{"formula": "MgCN2", "sg": "C2/m", "xc": "PET-OMAD-S (machine-learned potential)", "cell volume [Å³]": 86.75, "number of formula units Z": 2}
{"formula": "MgSc2SnO6", "sg": "P-6m2", "xc": "MACE-MPA-0 (machine-learned potential)", "unit cell volume [Å³]": 123.4, "number of formula units Z": 1}
{"formula": "orthorhombic manganese phosphide", "xc": "PET-OMat-S (machine-learned potential)", "conventional cell volume [Å³]": 96.67, "number of atoms in the cell": 8, "volume per atom [Å³]": 12.08}
{"formula": "Zr3Al3C5", "sg": "P63/mmc, #194", "xc": "PET-MAD-S 1.6 (machine-learned potential)", "cell volume (Z = 2) [Å³]": 269.4}
{"formula": "NiAu3", "sg": "P4/mmm", "xc": "EAM (force field)", "unit cell volume (4 atoms) [Å³]": 62.13}
{"formula": "dithallium tritelluride", "sg": "Pnma, #62", "xc": "DFT (r2SCAN)", "unit cell volume (20 atoms) [Å³]": 717.8, "volume per atom [Å³]": 35.89}
{"formula": "Ni2BiAsP2", "sg": "P21", "xc": "PET-OMat-S (machine-learned potential)", "unit cell volume (12 atoms) [Å³]": 199.6}
{"formula": "HfRuGa5", "sg": "P4/mmm", "xc": "hybrid DFT (HSE06)", "unit cell volume (7 atoms) [Å³]": 117.6}
{"formula": "tantalum carbide", "sg": "P63/mmc, #194", "xc": "DFT (r2SCAN)", "conventional cell volume (4 atoms) [Å³]": 46.84}
{"formula": "FePtCo2Mn8", "sg": "Pm, #6", "xc": "MACE-MPA-0 (machine-learned potential)", "cell volume V (Z = 1) [Å³]": 141.5}
{"formula": "Cs3TcO4", "sg": "I-42m, #121", "xc": "DFT (r2SCAN)", "unit cell volume [Å³]": 386.6, "number of atoms in the cell": 16}
{"formula": "W2RuPt", "sg": "Cmmm, #65", "xc": "optB88-vdW", "conventional cell volume (Z = 2) [Å³]": 121.7}
{"formula": "SrMg4Sc", "sg": "F-43m, #216", "xc": "DFT (PBEsol)", "unit cell volume (24 atoms) [Å³]": 631.3}
{"formula": "MnPt6Zn5", "sg": "Cmmm", "xc": "DFT (r2SCAN)", "remark": "not the ground state", "unit cell volume [Å³]": 342.5, "number of atoms in the cell": 24, "volume per atom [Å³]": 14.27}
{"formula": "Ti3AlN", "sg": "R-3m", "xc": "DFT (PBEsol)", "cell volume (hexagonal axes) [Å³]": 204.6, "number of formula units Z": 3}
{"formula": "C8H36N4O16P4", "sg": "P-1", "xc": "r2SCAN+rVV10", "unit-cell volume (68 atoms) [Å³]": 565.1, "volume per atom [Å³]": 8.310}
{"formula": "orthoferrite TbFeO3", "xc": "r2SCAN+U+rVV10", "unit cell volume (20 atoms) [Å³]": 225.0}
{"formula": "Rb2PbCdF6", "sg": "P4/mmm, #123", "xc": "DFT (PBEsol)", "unit cell volume (Z = 1) [Å³]": 195.4}
{"formula": "ZnIn2SSe3", "sg": "P1, #1", "xc": "DFT (PBEsol)", "conventional cell volume [Å³]": 180.0, "number of formula units Z": 1}
{"formula": "Au2Cu3In", "sg": "P-62m, #189", "xc": "DFT (PBEsol)", "unit-cell volume [Å³]": 90.25, "number of formula units Z": 1}
{"formula": "Ca2SbBr", "sg": "P4/mmm, #123", "xc": "DFT (PBEsol)", "cell volume V (4 atoms) [Å³]": 118.8}
{"formula": "AuGaTe2", "sg": "P1", "xc": "HSE06+D3(BJ)", "unit-cell volume [Å³]": 215.5, "number of formula units Z": 2}
{"formula": "CaAgMgSi2", "sg": "I-4m2", "xc": "rev-vdW-DF2", "cell volume [Å³]": 197.4, "number of atoms in the cell": 10}
{"formula": "TiCuIn", "sg": "P63/mmc, #194", "xc": "HSEsol", "volume of the unit cell [Å³]": 96.67, "number of atoms in the cell": 6, "volume per atom [Å³]": 16.11}